crystal	space group	theory	result
ruthenium boride (Ru₂B₃)	P6₃/mmc, #194	PET-MAD-S 1.6 (machine-learned potential)	unit-cell volume 93.83 Å³; number of formula units Z 2
Ti-W-Ni-Pd compound Ti₆W₃NiPd₂	Immm, #71	r2SCAN	unit-cell volume 363.9 Å³; number of atoms in the cell 24
EuAl2Ge2	P-3m1	PBEsol	unit-cell volume 106.9 Å³; number of atoms in the cell 5
SiSe2	Ibam	PBE+D3(BJ)	unit-cell volume 322.0 Å³; number of formula units Z 4
orthorhombic CrB	-	r2SCAN+D3	unit-cell volume 65.28 Å³; number of atoms in the cell 8
LaNi2Sn	R-3m	PBEsol	unit-cell volume (hexagonal axes) 234.4 Å³; number of atoms in the cell 12
ScBrI₂	Cm, #8	r2SCAN+D3(BJ)	unit-cell volume 342.3 Å³; number of formula units Z 2
magnesium titanium nitride (MgTiN₂)	I4₁/amd, #141	r2SCAN	unit-cell volume 155.0 Å³; number of formula units Z 4; volume per atom 9.690 Å³
cesium gold fluoride (CsAu₂F₃)	Immm, #71	r2SCAN	unit-cell volume 252.5 Å³; number of atoms in the cell 12; volume per atom 21.04 Å³
CaZr(BO₃)₂	R3̄, #148	r2SCAN+U	unit-cell volume (hexagonal axes) 340.5 Å³; number of formula units Z 3; volume per atom 11.35 Å³
Pb2SeS	C2/m	PET-OMat-S (machine-learned potential)	unit-cell volume (16 atoms) 456.4 Å³
Si₃S₄	I4̄m2, #119	r2SCAN+rVV10	unit-cell volume 2919 Å³; number of atoms in the cell 140; volume per atom 20.85 Å³